Simulation summary

Mg3CdZn2S6 (magnesium cadmium zinc sulfide) in Cm, no. 8, Bi substitutional on Mg (site 1 of 3), 1 in 9
functional: rMS-RPBEl
total spin magnetic moment of the cell: 0.998 Bohr magnetons
maximum local spin moment: 0.334 Bohr magnetons

C6H2Br2Cl3NO in P2_1/c, no. 14
functional: r2SCAN+rVV10
E_hull: 228 meV/atom
atomization energy per atom: 4.48 eV per atom
mass density: 2.42 g/cc

Ca4PtZn3 in Pmm2
functional: PBEsol + spin-orbit coupling
SC gap: 0.018 meV
London length λ_L: 62 nm
coherence length in the superconducting state: 3700 nm
electronic specific heat coefficient γ including electron-phonon enhancement: 19 mJ/(K² mol of formula units)
spin-summed density of states at the Fermi energy: 0.74 per eV per atom
plasma frequency: 3.8 eV

In2Al5Sb6As in R3m, no. 160
functional: r2SCAN
calculated bandgap energy: 0.28 eV